DFT results

Calculations on CaV2O6 [C2/m] with PBEsol (remark: doubtful) yield a conventional cell volume of 269.6 Å³ and a number of formula units Z of 2.